Computed values

Compound, Space group, Theory, Result
InAlBi2, R-3m, PET-OMAD-S (machine-learned potential), conventional cell volume (hexagonal axes) 331.9 Å³; number of formula units Z 3; volume per atom 27.66 Å³
CaZn2, Imma, MACE-MPA-0 (machine-learned potential), unit cell volume (12 atoms) 254.7 Å³
LaLuIr4P4, P4/mmm, DFT (r2SCAN), conventional cell volume 165.7 Å³; number of formula units Z 1; volume per atom 16.57 Å³
NbWO4, Pmn21, DFT (PBEsol), unit cell volume (Z = 2) 135.8 Å³
ScAgSnS4, Imma, hybrid DFT (HSE06), unit cell volume 624.1 Å³; number of atoms in the cell 28
plutonium hexaboride, P4/mmm, SevenNet-l3i5 (machine-learned potential), unit cell volume (Z = 1) 69.42 Å³
InAuSn, I4/mmm, vdW-DF3-opt2, unit-cell volume 280.1 Å³; number of atoms in the cell 12; volume per atom 23.34 Å³
Hg5S4Se, Imm2, SevenNet-0+D3(BJ) (machine-learned potential), cell volume 533.8 Å³; number of formula units Z 2